DFT results

r²SCAN shifted to the HSE06 gap predicts that AgSnO(AsO4) (C2/c, no. 15) has a long-wavelength refractive index of 1.89, a clamped-ion dielectric permittivity ε(∞) of 3.58, a refractive index at 589 nm of 1.93, a birefringence in the long-wavelength limit of 0.024, a refractive-index anisotropy at 589 nm of 0.021 and a direct absorption onset at α = 1 μm⁻¹ of 3.14 eV. HSE06 + SOC gives holes in AgGaSiO4 (I-4, no. 82) an absolute Seebeck coefficient S(T = 900 K) at doping level N = 1e+18 cm⁻³ of 848 μV/K, an absolute Seebeck coefficient S(T = 900 K) at doping level N = 1e+19 cm⁻³ of 649 μV/K, an absolute Seebeck coefficient S(T = 900 K) at doping level N = 1e+20 cm⁻³ of 451 μV/K and an absolute Seebeck coefficient S(T = 900 K) at doping level N = 1e+21 cm⁻³ of 250 μV/K. BEEF-vdW predicts that MnFe3Al4 (P4/mmm, no. 123) has a density of states N(E) averaged over approximately E_F ± 0.4 eV of 0.910 states/eV per atom, a degree of spin polarisation around E_F of -39.78 % and a maximum atom-resolved spin moment of 2.445 μ_B. r²SCAN predicts that Ti2CoIr2CuIn2 (P-4m2, no. 115) has a density of electronic states at ε_F of 0.55 per eV per atom. WC gives Ir2Rh3Ag (P3m1, no. 156) (remark: doubtful: it includes the strain energy of another functional's geometry) an E_form of 0.12 eV/atom. HSE predicts that FeRh2Te4 (P-1, no. 2) has an E_form of -0.53 eV/atom. r²SCAN predicts that TaVNbRu (P4mm, no. 99) has a lowest optical phonon frequency at Γ (imaginary shown as negative) of 136.3 cm-1. r²SCAN gives a (1 0 0) slab of Th2S3-type Ti2O3 (Pnma, no. 62) a specific surface energy of 1.70 J/m2. r²SCAN with HSE06 band edges gives a nitrogen vacancy in Al7BN8 (Cm, no. 8) (at (0.42, 0, 0.67), Wyckoff 2a) a zero-phonon line energy E_ZPL for capture of an electron by the defect with charge +2 of 3.87 eV, a reorganisation energy λ for electron capture by a centre of charge +2 of 1.12 eV, a mean phonon energy ħω for electron capture at q = +2 of 66 meV, a lower limit of the Huang-Rhys parameter for electron capture at q = +2 of 16.9, a classical energy barrier to non-radiative electron capture by the defect in charge state +2 of 1.69 eV and an emission maximum assuming radiative electron capture by a center of charge +2 of 2.75 eV. r²SCAN predicts that Nb2CAs MAX phase has a Drude plasma frequency in the a direction of 4.9 eV and a c-axis plasma frequency of 5.6 eV. r²SCAN gives Ga3VO7 (R3m, no. 160) a shear modulus of 58 GPa and a Young's modulus of 155 GPa. HSE predicts that Pb2CdSn3S6 (C2/m) (-2% uniaxial strain along [100]) has a calculated lowest direct band-gap energy E_dir of 0.699 eV. r²SCAN+rVV10 and r²SCAN gives BaSrMgSbAs (Cmc21) a frequency of the most intense Raman mode of 124 cm-1, a strongest Raman peak area as % of total spectral area of 21, a differential Raman cross section per unit volume of the strongest line of 900 ×10⁻⁹ per cm per sr, a total Raman scattering efficiency S of 4200 ×10⁻⁹ per cm per sr and an average electronic dielectric constant of 8.41. r²SCAN+rVV10 gives La5S8 (I-4, no. 82) a net magnetic moment μ of 0.08 μB/atom. r²SCAN gives Sc2Zr5In (Amm2) a reflectivity at 450 nm of 55 %, a reflectivity at 550 nm of 55 %, a reflectivity at 633 nm of 57 % and a reflectivity at 650 nm of 57 %. r²SCAN with HSE06 band edges gives beryllium substituting for aluminum in w-AlN (remark: further charges may be stable) an unpaired-spin count for q = 0 of 1 and an unpaired-spin count for q = -1 of 0.00. r²SCAN predicts that ZrFe4Sn (F-43m, no. 216) has a CIELAB lightness L* of 81, a CIELAB a* (+ red, − green) of 1, a b* value of 6 and a C*_ab of 6. r²SCAN predicts that Ti2Co3Ga2 (R-3m, no. 166) has a density of electronic states at ε_F of 0.30 per eV per atom. HSE gives a native oxygen interstitial in rosiaite-type CaSb2O6 a (1+/2+) double donor level above the valence band of 0.67 eV, a (1+/2+) double donor level below the conduction band of 4.11 eV, a (0/1+) donor level above the valence band of 1.67 eV, a (0/1+) donor level below the conduction band of 3.11 eV, a (2-/0) transition level above the valence band of 4.01 eV and a (2-/0) transition level below the conduction band of 0.77 eV. PET-OMat-S+D3(BJ) (machine-learned potential) predicts that MgCd6SeTe6 (R3m, no. 160) has a lowest optical phonon frequency at Γ (imaginary shown as negative) of 15.16 cm-1, a direction-averaged lattice contribution to the thermal conductivity at 300 K of 2.867 W/(m K), a phonon thermal conductivity κ_ph in the plane normal to c at 300 K of 2.992 W/(m K), a c-axis phonon thermal conductivity κ_ph at T = 300 K of 2.617 W/(m K) and an isotopically pure lattice thermal conductivity κ_pure at 300 K, averaged over x, y and z of 2.912 W/(m K). r²SCAN gives CaVO2 (R-3m, no. 166) a shear modulus of 97 GPa and a Young's modulus of 241 GPa. r²SCAN predicts that Rb2ScV3F12 (R-3m, no. 166) has a ⟨μ_spin(V)⟩ including induced moments of 2.67 μ_B. rVV10 predicts that Ga2SnSiSe2 (R3m) has an E_form of -0.27 eV/atom. r²SCAN + SOC gives AgCd2AlSe4 (I-42m, no. 121) a n_i at 900 K of 1.8e+16 per cm³. HSE predicts that lithium substituting for calcium in CaMgSe2 (R-3m, no. 166) (remark: further charges may be stable) has a (1-/1+) transition level above the valence band of 0.15 eV and a (1-/1+) transition level below the conduction band of 3.21 eV. r²SCAN gives a neutral platinum vacancy (next to 3 Ag and 9 Pt) in Pt4Ag (R-3m, no. 166) (supercell of 35 atoms, under silver-rich conditions) a defect formation enthalpy ΔH_f of 1.11 eV. r²SCAN predicts that rhombohedral Mn5Al8 (at T = 600 K) has a phonon frequency below which 50% of the heat is carried of 62 cm-1 and a phonon frequency below which 90% of the heat is carried of 162 cm-1. r²SCAN+rVV10 predicts that C5H7Br2ClN2O (P21/c) has an electric field gradient V_zz at O of -13.4 ×10²¹ V/m², an asymmetry parameter of the electric field gradient at O of 0.85, an unsigned quadrupole coupling constant (QCC) of O of 8.27 MHz, a highest pure quadrupole resonance frequency of oxygen of 2.24 MHz, an electric field gradient V_zz at Cl of 1.55 ×10²¹ V/m² and an asymmetry parameter of the electric field gradient at Cl of 0.76. r²SCAN gives CrFe2Ni (I4/mmm, no. 139) a net magnetic moment μ of 0.64 μB/atom. r²SCAN+rVV10 gives a (0 1 1) slab of C3S2 (Cmce, no. 64) a specific surface energy of 0.13 J/m2. r²SCAN gives CaCo2Zn2 (I4/mmm, no. 139) a largest local moment of 1.60 μ_B, a spontaneous magnetization of 0.00 T, a Fermi-level spin polarization magnitude of 0.00 % and an E(lowest non-FM order) − E(FM) of -8 meV per magnetic atom. GGA-PBEsol gives CsKSnF6 (P312, no. 149) an effective mass of electrons of 0.76 m_0.